Computed values

monoclinic C10H20N2O8 [Pc] by r²SCAN+rVV10 shifted to the HSE06 gap → E_onset (direct absorption, α = 1/μm) 6.83 eV, computed absorption threshold measured from the band-gap energy 0.30 eV, E_onset (direct absorption, α = 10/μm) 7.49 eV, linear absorption coefficient (direct transitions, 589 nm) 0.00 per μm, theoretical maximum power conversion efficiency of a 0.5 μm thick solar cell from direct absorption 0.0 %
P2TeO6F2 [P-3] by r²SCAN shifted to the HSE06 gap with spin–orbit coupling → E_onset (direct absorption, α = 1/μm) 4.69 eV, computed absorption threshold measured from the band-gap energy 0.00 eV, E_onset (direct absorption, α = 10/μm) 4.78 eV, linear absorption coefficient (direct transitions, 589 nm) 0.00 per μm, theoretical maximum power conversion efficiency of a 0.5 μm thick solar cell from direct absorption 0.0 %
rhombohedral KNaI2 (potassium sodium iodide) [R-3m] by r²SCAN shifted to the HSE06 gap with spin–orbit coupling → E_onset (direct absorption, α = 1/μm) 4.55 eV, computed absorption threshold measured from the band-gap energy 0.03 eV, E_onset (direct absorption, α = 10/μm) 5.64 eV, linear absorption coefficient (direct transitions, 589 nm) 0.00 per μm, theoretical maximum power conversion efficiency of a 0.5 μm thick solar cell from direct absorption 0.0 %
triclinic C16H14S2 [P-1] by r²SCAN+rVV10 shifted to the HSE06 gap → E_onset (direct absorption, α = 1/μm) 4.25 eV, computed absorption threshold measured from the band-gap energy 0.03 eV, E_onset (direct absorption, α = 10/μm) 5.85 eV, linear absorption coefficient (direct transitions, 589 nm) 0.00 per μm, theoretical maximum power conversion efficiency of a 0.5 μm thick solar cell from direct absorption 0.0 %
trigonal FrSbAs2O8 [P-3] by r²SCAN shifted to the HSE06 gap → E_onset (direct absorption, α = 1/μm) 4.82 eV, computed absorption threshold measured from the band-gap energy 0.46 eV, E_onset (direct absorption, α = 10/μm) 5.51 eV, linear absorption coefficient (direct transitions, 589 nm) 0.00 per μm, theoretical maximum power conversion efficiency of a 0.5 μm thick solar cell from direct absorption 0.0 %
EuScO3 [Pnma] by r²SCAN shifted to the HSE06 gap → E_onset (direct absorption, α = 1/μm) 3.16 eV, computed absorption threshold measured from the band-gap energy 0.09 eV, E_onset (direct absorption, α = 10/μm) 3.23 eV, linear absorption coefficient (direct transitions, 589 nm) 0.00 per μm, theoretical maximum power conversion efficiency of a 0.5 μm thick solar cell from direct absorption 3.1 %
monoclinic K2NaYBr6 (potassium sodium yttrium bromide) [P2_1/c] by r²SCAN+rVV10 shifted to the HSE06 gap → E_onset (direct absorption, α = 1/μm) 5.80 eV, computed absorption threshold measured from the band-gap energy 0.04 eV, E_onset (direct absorption, α = 10/μm) 5.88 eV, linear absorption coefficient (direct transitions, 589 nm) 0.00 per μm, theoretical maximum power conversion efficiency of a 0.5 μm thick solar cell from direct absorption 0.0 %
rutile-like MnC4N6 by r²SCAN shifted to the HSE06 gap → E_onset (direct absorption, α = 1/μm) 5.00 eV, computed absorption threshold measured from the band-gap energy 0.09 eV, E_onset (direct absorption, α = 10/μm) 5.44 eV, linear absorption coefficient (direct transitions, 589 nm) 0.00 per μm, theoretical maximum power conversion efficiency of a 0.5 μm thick solar cell from direct absorption 0.0 %
trigonal LiAgZrF6 (lithium silver zirconium fluoride) [P-31c] by r²SCAN shifted to the HSE06 gap → E_onset (direct absorption, α = 1/μm) 6.07 eV, computed absorption threshold measured from the band-gap energy 0.63 eV, E_onset (direct absorption, α = 10/μm) 6.35 eV, linear absorption coefficient (direct transitions, 589 nm) 0.00 per μm, theoretical maximum power conversion efficiency of a 0.5 μm thick solar cell from direct absorption 0.0 %
monoclinic BaZnMoF7 (barium zinc molybdenum fluoride) [P2_1/c] by r²SCAN+U shifted to the HSE06 gap → E_onset (direct absorption, α = 1/μm) 5.17 eV, computed absorption threshold measured from the band-gap energy 0.63 eV, E_onset (direct absorption, α = 10/μm) 7.53 eV, linear absorption coefficient (direct transitions, 589 nm) 0.00 per μm, theoretical maximum power conversion efficiency of a 0.5 μm thick solar cell from direct absorption 0.0 %
monoclinic Ca2Pt3O8 (calcium platinum oxide) [C2/m] by r²SCAN shifted to the HSE06 gap → E_onset (direct absorption, α = 1/μm) 3.36 eV, computed absorption threshold measured from the band-gap energy 0.20 eV, E_onset (direct absorption, α = 10/μm) 4.07 eV, linear absorption coefficient (direct transitions, 589 nm) 0.00 per μm, theoretical maximum power conversion efficiency of a 0.5 μm thick solar cell from direct absorption 1.9 %
Fr2TaSCl5 [I4mm] by r²SCAN+rVV10 shifted to the HSE06 gap → E_onset (direct absorption, α = 1/μm) 4.00 eV, computed absorption threshold measured from the band-gap energy 0.59 eV, E_onset (direct absorption, α = 10/μm) 4.09 eV, linear absorption coefficient (direct transitions, 589 nm) 0.00 per μm, theoretical maximum power conversion efficiency of a 0.5 μm thick solar cell from direct absorption 0.3 %
Cs4Y2O4(O2) [C2/m] by r²SCAN shifted to the HSE06 gap → E_onset (direct absorption, α = 1/μm) 4.14 eV, computed absorption threshold measured from the band-gap energy 0.10 eV, E_onset (direct absorption, α = 10/μm) 5.08 eV, linear absorption coefficient (direct transitions, 589 nm) 0.00 per μm, theoretical maximum power conversion efficiency of a 0.5 μm thick solar cell from direct absorption 0.0 %
rhombohedral K3Ho3US8 (potassium holmium uranium sulfide) [R-3m] by r²SCAN+rVV10 shifted to the HSE06 gap (remark: 4f levels left out) → E_onset (direct absorption, α = 1/μm) 2.82 eV, computed absorption threshold measured from the band-gap energy 0.03 eV, E_onset (direct absorption, α = 10/μm) 4.66 eV, linear absorption coefficient (direct transitions, 589 nm) 0.00 per μm, theoretical maximum power conversion efficiency of a 0.5 μm thick solar cell from direct absorption 4.4 %
SrPb2Br6 [C2/m] by r²SCAN+rVV10 shifted to the HSE06 gap → E_onset (direct absorption, α = 1/μm) 4.11 eV, computed absorption threshold measured from the band-gap energy 0.19 eV, E_onset (direct absorption, α = 10/μm) 4.64 eV, linear absorption coefficient (direct transitions, 589 nm) 0.00 per μm, theoretical maximum power conversion efficiency of a 0.5 μm thick solar cell from direct absorption 0.0 %
triclinic C13H11ClN2O2 [P-1] by r²SCAN+rVV10 shifted to the HSE06 gap → E_onset (direct absorption, α = 1/μm) 4.24 eV, computed absorption threshold measured from the band-gap energy 0.04 eV, E_onset (direct absorption, α = 10/μm) 4.28 eV, linear absorption coefficient (direct transitions, 589 nm) 0.00 per μm, theoretical maximum power conversion efficiency of a 0.5 μm thick solar cell from direct absorption 0.0 %